First-principles data

LiCuNpS3 (Cmcm) was studied in r2SCAN meta-GGA, where its largest spin moment within a sphere equals 2.98 μB.